Simulation summary

Within r²SCAN, monoclinic CaIn2Si2O8 (space group #14) is found to have a formation energy from the elements of -2.60 eV per atom.
Within PBEsol, L12 titanium trialuminide (space group #221) (uniaxial strain ∥ [110]: -3%, transverse dimensions constant) is found to have a computed band-gap energy of 0.00 eV. Experimentally, unstrained TiAl3 (phase not stated) has a band gap of 0 eV (metallic, no gap).